Calculated properties

- Tl3PaU3S8 in R-3m: HSE theoretical minimum direct energy gap 0.69 eV
- monoclinic calcium magnesium cadmium antimonide Ca2MgCd3Sb4 in Cm, monoclinic: GGA-PBEsol hole effective mass (harmonic mean over directions) 0.155 m₀, Voigt–Reuss–Hill shear modulus 23.00 GPa, polycrystalline Young's modulus (Hill) 58.88 GPa, frequency of the highest optical mode at Γ in the computed cell 235.8 1/cm, mixing enthalpy with respect to P-3m1 CaMg2Sb2 and P-3m1 CaCd2Sb2 -4.588 meV atom⁻¹, ν (Hill average) 0.280